Simulation summary

| Formula | Space group | Method | Remark | net magnetization [μB per atom] |
|---|---|---|---|---|
| Ta$_2$CrAl$_3$ | R$\bar{3}$m | DFT-r2SCAN | - | 0.00 |
| Nb$_5$O$_8$F$_7$ | C2/m | r2SCAN+rVV10 | the magnetic order is undecided | 0.00 |
| IrCo$_3$Ag$_3$Cu | P$\bar{4}$m2 | LAK | - | 0.85 |
| Cs$_2$Cu$_2$AuI$_6$ | C2/m | r2SCAN+rVV10 | - | 0.00 |
| Sb$_2$CNS$_3$F$_{11}$ | P$\bar{1}$ | r2SCAN+rVV10 | - | 0.06 |
| Co6Ir | P-3m1 | DFT-r2SCAN | - | 1.70 |
| Zr$_2$Mn$_3$Ni | R$\bar{3}$m | DFT-r2SCAN | - | 1.23 |
| BaZrSnO$_5$ | Amm2 | DFT-r2SCAN | - | 0.00 |